First-principles data

We ran r²SCAN on SiYON glass (36.2 at.% Si, 4 at.% Y, 22.1 at.% O and 37.6 at.% N) (remark: a learned potential made the glass) and found that its static dielectric constant is 7.755.

We ran r²SCAN on silicon aluminum zirconium oxide glass (Al/(Si+Al+Zr) = 0.29, Zr/(Si+Al+Zr) = 0.25) (remark: a learned potential made the glass) and found that its static dielectric constant is 8.753.